{"compound": "Zn₅Rh₆Ca", "space_group": "Immm", "method": "r2SCAN", "cell volume (Z = 2) [Å³]": 340.3}
{"compound": "RuTa₅", "space_group": "C2/m", "method": "r2SCAN", "cell volume [Å³]": 205.6, "number of formula units Z": 2}
{"compound": "In2S3", "space_group": "Cm", "method": "SevenNet-0 (machine-learned potential)", "cell volume (Z = 4) [Å³]": 627.1, "volume per atom [Å³]": 31.36}
{"compound": "In₂GaN₃", "space_group": "P3m1", "method": "RPBE", "cell volume [Å³]": 90.21, "number of formula units Z": 1, "volume per atom [Å³]": 15.03}
{"compound": "TlFe₂Se₂", "space_group": "I4/mmm", "method": "PBEsol", "cell volume [Å³]": 195.6, "number of atoms in the cell": 10, "volume per atom [Å³]": 19.56}
{"compound": "Pb₂CaSrO₆", "space_group": "Pmc2₁", "method": "PBEsol", "cell volume [Å³]": 283.3, "number of formula units Z": 2}
{"compound": "α-GaCuO₂", "method": "r2SCAN", "cell volume (hexagonal axes, Z = 3) [Å³]": 131.7, "volume per atom [Å³]": 10.98}
{"compound": "NbTaO₅", "space_group": "Pmn2₁", "method": "SCAN", "cell volume [Å³]": 193.8, "number of atoms in the cell": 14, "volume per atom [Å³]": 13.84}
{"compound": "ZnCuLa₂Si₂", "space_group": "P6̄m2", "method": "PET-OMAD-S (machine-learned potential)", "cell volume (6 atoms) [Å³]": 126.8}
{"compound": "Mn₃CAs", "space_group": "P4̄m2", "method": "r2SCAN", "cell volume [Å³]": 67.50, "number of formula units Z": 1}
{"compound": "Rh2NiSb", "space_group": "I4/mmm", "method": "HSE06", "cell volume (8 atoms) [Å³]": 115.6}
{"compound": "C14 Laves phase TiFe2", "space_group": "P63/mmc", "method": "PBE", "cell volume (Z = 4) [Å³]": 152.9}
{"compound": "In5As4Sb", "space_group": "R3m", "method": "r2SCAN", "cell volume (hexagonal axes, 30 atoms) [Å³]": 894.6, "volume per atom [Å³]": 29.82}
{"compound": "AlSbSiO₆", "space_group": "P312", "method": "r2SCAN", "cell volume (9 atoms) [Å³]": 81.81}
{"compound": "SrCu2In4", "space_group": "Pnma", "method": "r2SCAN", "cell volume [Å³]": 616.6, "number of atoms in the cell": 28, "volume per atom [Å³]": 22.02}
{"compound": "Sn₂KI₄Br", "space_group": "I4/mcm", "method": "r2SCAN", "cell volume (32 atoms) [Å³]": 1209}